First-principles data

We ran DFT-r2SCAN on tetragonal ScRh4PdGa2 (P4/mmm, tetragonal) and found that its bulk resistivity times mean free path along the axis where the product is largest is 22.3 ×10⁻¹⁶ Ω m² and its spin polarization P of the electric current is -7 %.
We ran DFT-r2SCAN on orthorhombic Au4Zn2In (Cmcm, orthorhombic) and found that its bulk resistivity times mean free path along the axis where the product is largest is 18.8 ×10⁻¹⁶ Ω m².
We ran DFT-r2SCAN on La2YIn (I4/mmm) and found that its bulk resistivity times mean free path along the axis where the product is largest is 19.2 ×10⁻¹⁶ Ω m².
We ran r2SCAN+rVV10 on Na2AuSb2 (C2/m) and found that its bulk resistivity times mean free path along the axis where the product is largest is 52.4 ×10⁻¹⁶ Ω m².
We ran DFT-r2SCAN on hexagonal CrIr3 (P63/mmc, hexagonal) and found that its bulk resistivity times mean free path along the axis where the product is largest is 8.47 ×10⁻¹⁶ Ω m² and its spin polarization P of the electric current is 40 %.
We ran DFT-r2SCAN on trigonal Hf3TaMn3Fe5 (P3m1, trigonal) and found that its bulk resistivity times mean free path along the axis where the product is largest is 30.9 ×10⁻¹⁶ Ω m² and its spin polarization P of the electric current is 14 %.
When Y3PtAl3Si2 (P-62m) is calculated with DFT-r2SCAN, the bulk resistivity times mean free path along the axis where the product is largest is 25.8 ×10⁻¹⁶ Ω m².
When ZrAuZn3 (P21/m) is calculated with DFT-r2SCAN, the bulk resistivity times mean free path along the axis where the product is largest is 35.8 ×10⁻¹⁶ Ω m².
When SrMgIn6 (Amm2) is calculated with DFT-r2SCAN, the bulk resistivity times mean free path along the axis where the product is largest is 18.2 ×10⁻¹⁶ Ω m².
We ran DFT-r2SCAN on tetragonal Hf2Zn (I4/mmm, tetragonal) and found that its bulk resistivity times mean free path along the axis where the product is largest is 21.0 ×10⁻¹⁶ Ω m².
We ran DFT-r2SCAN on Fe (P63/mmc) and found that its bulk resistivity times mean free path along the axis where the product is largest is 9.77 ×10⁻¹⁶ Ω m² and its spin polarization P of the electric current is 71 %.
When La2Ni4IrSn3 (P-4m2) is calculated with DFT-r2SCAN, the bulk resistivity times mean free path along the axis where the product is largest is 43.1 ×10⁻¹⁶ Ω m² and the spin polarization P of the electric current is 29 %.
When monoclinic Zr5NbC6 (C2/m, monoclinic) is calculated with DFT-r2SCAN, the bulk resistivity times mean free path along the axis where the product is largest is 19.7 ×10⁻¹⁶ Ω m².
When tetragonal VNi5Zn4 (P4/mmm, tetragonal) is calculated with DFT-r2SCAN, the bulk resistivity times mean free path along the axis where the product is largest is 10.5 ×10⁻¹⁶ Ω m².
We ran DFT-r2SCAN on SrScNi10 (Pmmm) and found that its bulk resistivity times mean free path along the axis where the product is largest is 15.7 ×10⁻¹⁶ Ω m² and its spin polarization P of the electric current is 15 %.
When BaLaPt8B2 (P6/mmm) is calculated with DFT-r2SCAN, the bulk resistivity times mean free path along the axis where the product is largest is 43.4 ×10⁻¹⁶ Ω m².